First-principles data

Within r²SCAN, the 193Ir Mössbauer spectrum of ScHf₂Ir₃ (space group P4/mmm, no. 123) is found to have a site-averaged isomer shift δIS (rel. to Ir metal) of 1.13 mm/s.
Within PBEsol, Ni₁₂Ag₃Sn (space group P4/mmm, no. 123) is found to have a cell volume per atom of 12.0 Å^3/atom.
Mn2Cl2BrI (space group R3m) (+1% uniaxial strain along [0001], other dimensions held) was studied in HSE06, where its theoretical band gap Eg equals 2.91 eV.
Within r2SCAN+rVV10, CH₂O₂·HF (space group Pnma, no. 62) is found to have a Vzz at the C nucleus of 4.81 ×10²¹ V/m², an electric field gradient asymmetry η at the carbon nucleus of 0.76, a Vzz at the F nucleus of 19.2 ×10²¹ V/m² and an electric field gradient asymmetry η at the fluorine nucleus of 0.01.
Within r²SCAN, SrZnBe₂F₈ (space group C2/m, no. 12) is found to have a formation energy relative to the convex hull of 38 meV/atom, a cohesion energy of 4.94 eV per atom and a theoretical density of 3.56 g cm⁻³.
Within r2SCAN with HSE06 band edges, interstitial Sb in wurtzite-derived Mg2SbN3 (space group Cmc21) (in equilibrium with the phases into which the crystal would decompose) (remark: further charges may be stable) is found to have a defect formation energy at mid-gap of 4.81 eV.
CuAuIn₄ (space group P4/mmm, no. 123) was studied in r²SCAN (remark: doubtful: differences from other cells or methods may come from unequal k-meshes, smearings or other settings), where its average linear CTE at 300 K equals 18.88 10⁻⁶/K and its mean Gruneisen parameter ⟨γ⟩ (300 K) equals 2.192.
Mg5Ag (space group R32) was studied in r²SCAN, where its mean Bader basin volume V_Bader of Mg equals 10.1 Å³ and its mean Bader basin volume V_Bader of Ag equals 46.7 Å³.
Within r2SCAN+U, Ni₁₇O₂₄ (space group P2/m, no. 10) is found to have a B0 of 126 GPa.
Holes in GaAl3N4 (space group Pmn21) was studied in HSE06 + spin-orbit coupling, where its maximum power factor per unit relaxation time (PF/τ) at 300 K equals 12 ×10¹⁰ W/(m K² s), its maximum power factor per unit relaxation time (PF/τ) at 600 K equals 35 ×10¹⁰ W/(m K² s) and its maximum power factor per unit relaxation time (PF/τ) at 900 K equals 57 ×10¹⁰ W/(m K² s).
SrMg₆In₆ (space group Immm, no. 71) was studied in r²SCAN, where its real part of the dielectric constant at a wavelength of 633 nm equals -22 and its imaginary part of the dielectric function at 633 nm equals 30.
The (010) surface of PbBiO2F (space group P21/m) (7.7 Å film) was studied in r²SCAN, where its E_surf equals 0.30 J/m^2.
Within r2SCAN+rVV10, AcSAt (space group R-3m, no. 166) is found to have a formation energy relative to the convex hull of 19 meV/atom, a theoretical density of 6.60 g cm⁻³ and a formation energy E_f calculated with spin–orbit coupling (SOC) of -2.060 eV per atom.
Cs₂Gd₇SiCl₁₈ (space group R-3, no. 148) was studied in r2SCAN+rVV10, where its formation energy relative to the convex hull equals 12 meV/atom, its cohesion energy equals 4.62 eV per atom and its theoretical density equals 4.16 g cm⁻³.
AgPd₂Rh₃Se₈ (space group R3m, no. 160) was studied in r²SCAN, where its real part of the dielectric constant at a wavelength of 633 nm equals 7.3 and its imaginary part of the dielectric function at 633 nm equals 15.
Within r²SCAN, Sc6SbSe4 (space group Cmcm) is found to have a Sc 3d orbital occupancy per atom of 2.0, a barycentre of the filled part of the Sc 3d band referenced to the Fermi energy of -2.44 eV, a Sb 5s orbital occupancy per atom of 1.5, a barycentre of the filled part of the Sb 5s band referenced to the Fermi energy of -10.15 eV, a Sb 5p orbital occupancy per atom of 4.0 and a barycentre of the filled part of the Sb 5p band referenced to the Fermi energy of -3.35 eV.
P4/mmm TiAlN2(001) [rock salt (100)] on Pnma K2SO4(001) was studied in r2SCAN+rVV10 (remark: this method failed a lab check: work of separation), where its work of separation (WoS) equals 0.45 J/m^2.
Within r²SCAN, AgZnF₄ (space group P2₁/c, no. 14) is found to have a B0 of 86 GPa.
Al4W5 (space group I4/mmm) was studied in r2SCAN+SOC, where its electronic DOS in a window of about ±0.2 eV centered on the Fermi energy equals 0.552 states/eV per atom.
TaSeS2 (space group P21/m) was studied in r2SCAN+D4, where its energy cost of exfoliation per unit area (ΔE_exf) equals 20.6 meV/Å^2 and its exfoliation energy per unit area without the van der Waals term equals 6.6 meV/Å^2.
Within r²SCAN, BaRhP (space group P2₁3, no. 198) is found to have an E_f of -1.13 eV per atom.
RhPd₂Cu₅ (space group I4/mmm, no. 139) was studied in r²SCAN (remark: metallic, and in good metals electrons carry most of the heat), where its K/μ equals 3.75, its longitudinal sound velocity vL equals 4.83 km s⁻¹, its shear sound velocity equals 2.14 km s⁻¹, its average sound velocity equals 2.42 km s⁻¹, its characteristic Debye temperature Θ equals 308 K and its minimal lattice thermal conductivity (k_min) equals 0.93 W/mK.
the Sr₃ZnNb₂O₉(11-21) surface (space group P-3m1, no. 164) (terminated by O (out of NbO₂) over NbO (out of NbO₂) and SrO, from the bulk band edges) was studied in HSE06, where its E_vac − E_CBM equals 2.75 eV.
Within r2SCAN + spin-orbit coupling, Cu2O (space group P21/m) (remark: The undoped crystal's own electrons and holes change the coefficient by 10 μV/K or more up to 10²⁰ per cm³ at 300 K, up to 10²⁰ at 600 K and up to 10²¹ at 900 K, and the second set's often at heavier doping and lower temperature too. Those values, of which some even have their sign reversed, hang on the overlap, and on giving electrons and holes the same relaxation time. r2SCAN can close a real gap. HSE06 gives these bands a gap of 0.35 eV) is found to have a thermoelectric power of the undoped crystal at 300 K of 1 μV K⁻¹, a thermoelectric power of the undoped crystal at 600 K of -7 μV K⁻¹ and a thermoelectric power of the undoped crystal at 900 K of -12 μV K⁻¹.
Tl2PtCl6 (space group Fm-3m) was studied in r2SCAN+rVV10, where its mean on-site interatomic force constant (IFC) for Tl equals 19 N/m, its mean on-site interatomic force constant (IFC) for Pt equals 439 N/m and its mean on-site interatomic force constant (IFC) for Cl equals 93 N/m.
Within PBEsol, Pb3CdSe2Te2 (space group R3m) is found to have an elastic constant C13 of 41.47 GPa, an elastic constant C33 of 71.30 GPa, an elastic constant C44 of 27.00 GPa, a Poisson's ratio (Voigt–Reuss–Hill average) of 0.325, a longitudinal sound velocity vl (polycrystalline) of 3.123 km s⁻¹ and a speed of sound (shear waves, polycrystal) of 1.591 km s⁻¹.
Within r2SCAN+rVV10, averaged at 300 K, Cd₄ZnTe₅ (space group I-4, no. 82) is found to have an average hole effective mass of 0.58 m0.
Within r2SCAN+rVV10, In₅P₃Te₃ (space group Pmm2, no. 25) is found to have an imaginary part of the dielectric constant due to interband transitions at 3 eV of 9.5 and an imaginary part of the dielectric constant due to interband transitions at 5 eV of 12.
TaCrSi (space group Pnma, no. 62) was studied in r²SCAN, where its mean Bader basin volume V_Bader of Ta equals 15.0 Å³, its mean Bader basin volume V_Bader of Cr equals 11.3 Å³ and its mean Bader basin volume V_Bader of Si equals 16.9 Å³.
Within r²SCAN, CrW2TeO12 (space group P1) is found to have a density of states effective mass for electrons of 5.8 m0, an effective density of states at the conduction band edge at 300 K of 3.5e+20 per cm³, an energy difference between the first and second conduction bands of 0.19 eV, a mh* of 3.7 m0, a density of states effective mass of holes of 3.9 m0 and an effective density of states for holes at T = 300 K of 1.9e+20 per cm³.
Na₄Au₂BiSb (space group Amm2, no. 38) was studied in HSE06, where its theoretical band gap Eg equals 0.67 eV.
C₁₂H₁₄FeN₄O₆ (space group P-1, no. 2) was studied in r2SCAN+rVV10, where its elastic constant C11 equals 40.0 GPa, its elastic constant C12 equals 15.4 GPa, its elastic constant C13 equals 19.3 GPa, its elastic constant C22 equals 20.5 GPa, its elastic constant C23 equals 12.7 GPa and its elastic constant C33 equals 42.0 GPa.